SrNbO2S [P4/mmm] was studied in DFT-PBE, where its unit cell volume equals 83.50 Å³ and its number of atoms in the cell equals 5. HfTaSe4 [P2/m] was studied in r2SCAN+rVV10, where its volume of the conventional unit cell (6 atoms) equals 144.3 Å³. NdTaO4 [Pnma] was studied in r2SCAN+rVV10, where its volume of the conventional unit cell (Z = 4) equals 322.1 Å³. Tl2PbO2 [R-3m] was studied in optB86b-vdW, where its volume of the unit cell (hexagonal axes) equals 317.6 Å³, its number of formula units Z equals 3 and its volume per atom equals 21.17 Å³. RuSeTe [P213] was studied in DFT (r2SCAN), where its cell volume (12 atoms) equals 240.0 Å³ and its volume per atom equals 20.00 Å³. LiCu2VSe4 [P-42m] was studied in DFT-PBEsol, where its volume of the unit cell (8 atoms) equals 183.9 Å³ and its volume per atom equals 22.99 Å³. KNaLiP [R3m] was studied in DFT (r2SCAN), where its volume of the unit cell (hexagonal axes) equals 315.9 Å³ and its number of atoms in the cell equals 12. Within DFT (r2SCAN), AgCd2GaS4 [Pmn21] is found to have a volume of the unit cell of 376.3 Å³ and a number of atoms in the cell of 16. Na2InAgH4O4 [I-42m] was studied in DFT-PBE, where its volume of the conventional unit cell (Z = 2) equals 300.2 Å³. PdCo2 [P-3m1] was studied in MEAM (force field), where its unit-cell volume equals 37.37 Å³ and its number of atoms in the cell equals 3. Within DFT (r2SCAN), Cs2CoMn2S4 [I-42d] is found to have a unit cell volume of 940.3 Å³, a number of formula units Z of 4 and a volume per atom of 26.12 Å³. ZrGeN2 [R-3m] was studied in DFT-PBE, where its volume of the unit cell (hexagonal axes, Z = 3) equals 157.0 Å³.